Nb8Mn (I4/mmm) was studied in DFT-r2SCAN, where its shear modulus G equals 36 GPa and its elastic modulus equals 100 GPa.

Within DFT-r2SCAN, Co4 Fe1 Zr1 (F$\bar{4}$3m) is found to have a shear modulus G of 72.3 GPa, an elastic modulus of 192 GPa, a Poisson ratio of 0.33, a volumetric mass density of 8.32 g/cm³, a bulk modulus of 183 GPa and a universal anisotropy of 1.1.

Se3 Sn2 (P$\bar{3}$m1) was studied in r2SCAN+rVV10, where its shear modulus G equals 17 GPa and its elastic modulus equals 45 GPa.

Ba1 O1 Te1 Zn1 (P3m1) was studied in DFT-r2SCAN, where its shear modulus G equals 20 GPa and its elastic modulus equals 53 GPa.